DFT results

formula	space group	case	theory	remark	result	lab value
Ga$_2$NP	Pmma, No. 51	-	r²SCAN+D3(BJ)	doubtful: the cells may differ in a second way, such as a distortion that only some of them made, so their differences needn't come from the stated change	electronic DOS in a window of about ±0.2 eV centered on the Fermi energy 0.056 states/eV per atom	-
CoBiF$_6$	P$\bar{1}$, No. 2	-	r²SCAN+U	-	volume dependence of the magnetic moment, ∂ln m/∂ln V -0.02; bulk modulus B 16.1 GPa	-
hcp Ho	-	-	PBE+D3	4f moments left out	net spin moment 0.00 μB/atom	saturation moment per atom 10.34 μB (extrapolated to 0 K)
Al$_2$CO	Pna2$_1$, No. 33	at 300 kelvin	DFT-r2SCAN	-	ω at 50% κ$_{ph}$ accumulation 152 cm-1; ω at 90% κ$_{ph}$ accumulation 333 cm-1	-